Computed values

When RbSc4Se5 in R3m is calculated with r2SCAN+rVV10, the density is 4.81 g/cm³, the energy above competing phases is 20 meV/atom, the cohesive energy is 4.97 eV/atom and the states at Fermi level is 0.52 per eV per atom. We ran DFT-r2SCAN on zircon-type yttrium arsenate and found that its density is 4.81 g/cm³, its energy above competing phases is -191 meV/atom and its cohesive energy is 5.68 eV/atom. Experiment gives it a density of 4.87 g/cm³ (chernovite). We ran DFT-r2SCAN on Y4Rh7Ge6 in C2/m and found that its density is 8.28 g/cm³, its energy above competing phases is 56 meV/atom, its cohesive energy is 5.52 eV/atom and its states at Fermi level is 0.38 per eV per atom. We ran r2SCAN+rVV10 on La2GeBr2 in P-3m1 and found that its density is 5.09 g/cm³ and its cohesive energy is 4.83 eV/atom. When Ca5Mn2AgBi5 in C2 is calculated with r2SCAN+rVV10, the density is 6.32 g/cm³ and the cohesive energy is 3.31 eV/atom. When YMn2H6 in F-43m is calculated with DFT-r2SCAN, the density is 4.63 g/cm³, the energy above competing phases is -36 meV/atom and the cohesive energy is 3.11 eV/atom. When CeHgAsN in P4/nmm is calculated with DFT-r2SCAN, the density is 9.07 g/cm³ and the cohesive energy is 3.90 eV/atom. When aluminum thiophosphate in P-42c is calculated with rev-vdW-DF2, the density is 1.97 g/cm³ and the energy above competing phases is 41 meV/atom. When Lu2CTe in P-3m1 is calculated with r2SCAN+rVV10, the density is 9.98 g/cm³, the cohesive energy is 5.78 eV/atom and the states at Fermi level is 0.168 per eV per atom. When Ca2Be2TiN4 in P2_1/m is calculated with DFT-PBE, the density is 3.12 g/cm³, the energy above competing phases is 80 meV/atom and the cohesive energy is 5.33 eV/atom. We ran r2SCAN+U on MnMo2O4 in R-3m and found that its density is 5.88 g/cm³ and its energy above competing phases is -40 meV/atom. When Mn8Al3B6 in Cmmm is calculated with DFT-r2SCAN, the density is 5.66 g/cm³, the energy above competing phases is 31 meV/atom, the cohesive energy is 4.72 eV/atom and the states at Fermi level is 0.39 per eV per atom. When Li2FeO4 in I-4 is calculated with DFT-PBE, the density is 2.49 g/cm³ and the cohesive energy is 4.41 eV/atom. We ran r2SCAN+rVV10 on Rb3CuI4 in I-43m (NSP calculation) and found that its density is 4.38 g/cm³ and its cohesive energy is 2.83 eV/atom. We ran r2SCAN+rVV10 on Rb5TeCl3 in P4/mmm and found that its density is 3.37 g/cm³ and its cohesive energy is 3.05 eV/atom. When Ba2AgSbO6 in Fm-3m is calculated with DFT-r2SCAN, the density is 6.99 g/cm³, the cohesive energy is 4.53 eV/atom and the states at Fermi level is 0.207 per eV per atom. When Sr2NiSi in C2/m (NSP calculation) is calculated with DFT-r2SCAN, the density is 3.33 g/cm³, the cohesive energy is 3.61 eV/atom and the states at Fermi level is 0.864 per eV per atom. We ran r2SCAN+rVV10 on caesium oxide in Pnma and found that its density is 4.83 g/cm³, its energy above competing phases is 36 meV/atom and its cohesive energy is 2.63 eV/atom. In the lab, Cs2O (R-3m) shows a cohesive energy of 179.6 kcal/mol, or 2.596 eV per atom. In the lab, Cs2O (hexagonal, R-3m) shows a density of 4.65 g/cm³ (298 K). We ran DFT-r2SCAN on LaIrB in Cmce and found that its density is 9.92 g/cm³, its energy above competing phases is 25 meV/atom, its cohesive energy is 6.50 eV/atom and its states at Fermi level is 0.45 per eV per atom. We ran r2SCAN+rVV10 on technetium tetrachloride in I4/mmm and found that its density is 3.39 g/cm³, its energy above competing phases is 246 meV/atom, its cohesive energy is 3.17 eV/atom and its states at Fermi level is 0.40 per eV per atom. Experiment gives TcCl4 (Pbca) a density of 3.3 g/cm³. When CaAl2Se4 in Cccm is calculated with DFT-r2SCAN, the density is 3.83 g/cm³ and the cohesive energy is 4.17 eV/atom. When Cs4(N3)3Br in Im-3 is calculated with DFT-PBEsol, the density is 3.73 g/cm³. We ran DFT-r2SCAN on TiSCl in I-4m2 and found that its density is 3.05 g/cm³ and its cohesive energy is 4.71 eV/atom. When MgCdP8 in P-1 is calculated with DFT-r2SCAN, the density is 3.16 g/cm³, the energy above competing phases is 1 meV/atom and the cohesive energy is 3.26 eV/atom. We ran r2SCAN+rVV10 on Rb2Au3Te3 in P-62m and found that its density is 6.48 g/cm³, its energy above competing phases is 87 meV/atom, its cohesive energy is 3.07 eV/atom and its states at Fermi level is 0.18 per eV per atom. We ran DFT-r2SCAN on lithium fluoroborate in Cmcm and found that its density is 2.53 g/cm³, its energy above competing phases is 8 meV/atom and its cohesive energy is 5.05 eV/atom. In the lab, LiBF4 (orthorhombic) shows a density of 1.967 g/cm³. We ran DFT-HSE06 on Ba6Mn2PdTe3O18 in P-3m1 and found that its density is 6.79 g/cm³. We ran DFT-PBE on calcium bromide chloride in Cmmm and found that its density is 2.71 g/cm³ and its cohesive energy is 3.82 eV/atom. When Li2Al3B10 in Cmmm is calculated with DFT-PBE, the density is 2.66 g/cm³, the energy above competing phases is 36 meV/atom, the cohesive energy is 5.20 eV/atom and the states at Fermi level is 0.19 per eV per atom. When LiMgOs2Si2 in P4mm is calculated with DFT-r2SCAN, the density is 7.85 g/cm³, the energy above competing phases is 108 meV/atom, the cohesive energy is 5.06 eV/atom and the states at Fermi level is 0.47 per eV per atom. When tantalum digermanide in P6_222 is calculated with r2SCAN+rVV10, the density is 11.36 g/cm³, the energy above competing phases is -12 meV/atom, the cohesive energy is 5.73 eV/atom and the states at Fermi level is 0.39 per eV per atom. Measurements on it find a density of 11.28 g/cm³ (CrSi2 type, pycnometric). We ran rev-vdW-DF2 on P2TeO7 in P-1 and found that its density is 3.90 g/cm³.